Simulation summary

With DFT-r2SCAN, we obtain for LaZnZr2N4 [#63] a daylight through a 10 nm film of 74 %, a width of hyperbolic range of 1.02 eV and a mean interband ε2 from 800 to 2500 nm of 5.0. With r2SCAN+rVV10, we obtain for Hg·NH3 [#39] a daylight through a 10 nm film of 35 %, a width of hyperbolic range of 0.76 eV and a mean interband ε2 from 800 to 2500 nm of 3.0. With DFT-r2SCAN, we obtain for BaAu3 [#166] a daylight through a 10 nm film of 46 %, a width of hyperbolic range of 0.00 eV and a mean interband ε2 from 800 to 2500 nm of 30. With DFT-r2SCAN, we obtain for Y3Mg3CuZnAl [#174] a daylight through a 10 nm film of 29 %, a width of hyperbolic range of 0.00 eV and a mean interband ε2 from 800 to 2500 nm of 37. With r2SCAN+rVV10, we obtain for CaSnSe2F [#129] a daylight through a 10 nm film of 80 %, a width of hyperbolic range of 1.23 eV and a mean interband ε2 from 800 to 2500 nm of 0.38.